| crystal | space group | theory | result |
|---|---|---|---|
| BaMg3C4N8 | R-3m | PBEsol | cell volume V (hexagonal axes) 615.2 Å³; number of formula units Z 3 |
| iron tungsten chloride (FeWCl7) | P1 | rev-vdW-DF2 | cell volume V (Z = 2) 436.4 Å³ |
| Zr6RuPt2Si6 | Immm | r2SCAN | cell volume V (Z = 2) 505.8 Å³; volume per atom 16.86 Å³ |
| tetragonal trinickel phosphide | - | rev-vdW-DF2 | cell volume V 346.9 Å³; number of atoms in the cell 32 |
| CdPSe3 | R-3 | rev-vdW-DF2 | cell volume V (hexagonal axes) 748.6 Å³; number of formula units Z 6 |
| Pb4GeS2Se3 | R3m | r2SCAN | cell volume V (hexagonal axes) 811.0 Å³; number of atoms in the cell 30 |
| Ba3S2Se | P-6m2 | PET-MAD-S 1.6 (machine-learned potential) | cell volume V 204.7 Å³; number of formula units Z 1 |
| zinc-blende beryllium selenide | F-43m | r2SCAN | cell volume V 137.9 Å³; number of formula units Z 4 |
| Al2PSb | R3m | LDA | cell volume V (hexagonal axes) 292.2 Å³; number of atoms in the cell 12 |
| In2Ga2BAs5 | I-4m2 | HSE06 | cell volume V (Z = 2) 458.5 Å³; volume per atom 22.92 Å³ |
| SiGe7 | P-43m | PBEsol | cell volume V 180.4 Å³; number of formula units Z 1 |
| tantalum vanadium carbide (TaVC2) | P-6m2 | r2SCAN | cell volume V 47.63 Å³; number of formula units Z 1; volume per atom 11.91 Å³ |